Computed values

Dy3GaS6 [Cmc21], (110) surface, ending in S over Dy / r²SCAN / surface energy σ: 0.64 J m-2
ZnSe/GaAs₁₋ₓPₓ (x = 0.4375), coherently strained to (110)-oriented ZnSe / HSE06 + spin-orbit coupling / E_v(ZnSe) - E_v(GaAs₀.₅₆₂₅P₀.₄₃₇₅): -0.795 eV / computed bandgap of ZnSe: 2.323 eV / computed bandgap of GaAs₀.₅₆₂₅P₀.₄₃₇₅: 1.607 eV
Li2Mg3Pt2Ga [P-4m2] / r²SCAN / total DOS at the Fermi energy calculated with SOC: 0.32 per eV per atom
triclinic C₁₈H₁₈Bi₂Br₆S₄ [P1̄] / r2SCAN+rVV10 / energy above the convex hull: 139 meV per atom / cohesive energy: 4.43 eV/atom / mass density: 3.00 g/cc / E_form (SOC): -0.103 eV/atom
orthorhombic Fe1 Ge2 Mn3 [Ibam] / r²SCAN / elastic shear modulus: 30 GPa / elastic modulus (E): 81 GPa
hexagonal Al1 Ni1 P1 [P6₃/mmc], using the MgNiP cell parameters / SCAN / total magnetic moment per atom: 0.00 μB per atom
hexagonal Ba5 Cr3 F1 O12 [P6₃] / r2SCAN+U / m_e*[001]: 13 m0
Tm₂O₃ (110)/cubic GeTe (110) heterointerface / r2SCAN+rVV10 with HSE06 band edges (remark: 4f levels left out) / E_v(Tm₂O₃) - E_v(GeTe): -2.98 eV / E_c(Tm₂O₃) - E_c(GeTe): 2.39 eV